DFT-r2SCAN run on K4PuF10 [I4/m, #87] finished: formation energy relative to the convex hull = 36 meV/atom, cohesive energy per atom = 4.07 eV atom⁻¹, density of states at the Fermi energy = 0.38 per eV per atom, bare electronic specific heat coefficient γ = 13.5 mJ/(mol K²), density ρ = 3.77 g/cm^3, ΔEf with SOC = -3.064 eV atom⁻¹
DFT-r2SCAN run on Nb4GaC2S [P-6m2, #187] finished: formation energy relative to the convex hull = 16 meV/atom, cohesive energy per atom = 6.61 eV atom⁻¹, density of states at the Fermi energy = 0.33 per eV per atom, bare electronic specific heat coefficient γ = 6.24 mJ/(mol K²), density ρ = 7.31 g/cm^3
DFT-r2SCAN run on Cu2Cr3SbS8 [R-3m] finished: formation energy relative to the convex hull = 0.0 meV/atom, cohesive energy per atom = 3.94 eV atom⁻¹, density of states at the Fermi energy = 0.03 per eV per atom, bare electronic specific heat coefficient γ = 0.8 mJ/(mol K²), density ρ = 4.36 g/cm^3, ΔEf with SOC = -0.765 eV atom⁻¹
DFT-r2SCAN run on Ca4Pd2Au5 [P2/m] finished: formation energy relative to the convex hull = 38 meV/atom, cohesive energy per atom = 3.80 eV atom⁻¹, density of states at the Fermi energy = 0.29 per eV per atom, bare electronic specific heat coefficient γ = 7.5 mJ/(mol K²), density ρ = 9.26 g/cm^3, ΔEf with SOC = -0.739 eV atom⁻¹
DFT-r2SCAN run on Ce2Rh15Si7 [Pm-3m] finished: formation energy relative to the convex hull = 0.0 meV/atom, cohesive energy per atom = 6.01 eV atom⁻¹, density of states at the Fermi energy = 0.43 per eV per atom, bare electronic specific heat coefficient γ = 24.2 mJ/(mol K²), density ρ = 9.71 g/cm^3
DFT-r2SCAN run on Zr3Ir2PdIn2Al [Amm2, #38] finished: formation energy relative to the convex hull = 0.0 meV/atom, cohesive energy per atom = 5.71 eV atom⁻¹, density of states at the Fermi energy = 0.32 per eV per atom, bare electronic specific heat coefficient γ = 6.84 mJ/(mol K²), density ρ = 10.17 g/cm^3, ΔEf with SOC = -0.844 eV atom⁻¹
DFT-r2SCAN run on Fe3Si [Fm-3m] finished: formation energy relative to the convex hull = 15 meV/atom, cohesive energy per atom = 4.87 eV atom⁻¹, density of states at the Fermi energy = 0.69 per eV per atom, bare electronic specific heat coefficient γ = 6.48 mJ/(mol K²), density ρ = 7.31 g/cm^3; vs lab value: density 7.23 g/cm³ (cubic)
DFT-r2SCAN run on Co6Zn5Ge [P2/m, #10] finished: formation energy relative to the convex hull = 85 meV/atom, cohesive energy per atom = 3.28 eV atom⁻¹, density of states at the Fermi energy = 0.29 per eV per atom, bare electronic specific heat coefficient γ = 8.3 mJ/(mol K²), density ρ = 8.51 g/cm^3
DFT-r2SCAN run on V4Cr3Fe [P4/mmm] finished: formation energy relative to the convex hull = 4 meV/atom, cohesive energy per atom = 4.27 eV atom⁻¹, density of states at the Fermi energy = 0.61 per eV per atom, bare electronic specific heat coefficient γ = 11.44 mJ/(mol K²), density ρ = 6.84 g/cm^3
DFT-r2SCAN run on FeRhGe [P4/nmm] finished: formation energy relative to the convex hull = 36 meV/atom, cohesive energy per atom = 5.00 eV atom⁻¹, density of states at the Fermi energy = 0.27 per eV per atom, bare electronic specific heat coefficient γ = 1.92 mJ/(mol K²), density ρ = 9.43 g/cm^3
DFT-r2SCAN run on Mg2RhIn3 [P6_3/mmc, #194] finished: formation energy relative to the convex hull = 158 meV/atom, cohesive energy per atom = 2.86 eV atom⁻¹, density of states at the Fermi energy = 0.37 per eV per atom, bare electronic specific heat coefficient γ = 5.16 mJ/(mol K²), density ρ = 6.53 g/cm^3
DFT-r2SCAN run on Fe2RhPt6 [C2/m, #12] finished: formation energy relative to the convex hull = 64 meV/atom, cohesive energy per atom = 5.63 eV atom⁻¹, density of states at the Fermi energy = 0.73 per eV per atom, bare electronic specific heat coefficient γ = 15.57 mJ/(mol K²), density ρ = 17.52 g/cm^3, ΔEf with SOC = -0.189 eV atom⁻¹